First-principles data

Na3 S4 Se2 Y3 (P1̄) / r2SCAN meta-GGA / unit cell volume 283.7 Å³ / number of atoms in the cell 12 / volume per atom 23.64 Å³
Mg1 Se2 Sn1 (R3̄m) / DFT (PBEsol) / unit cell volume (hexagonal axes, 12 atoms) 283.3 Å³ / volume per atom 23.61 Å³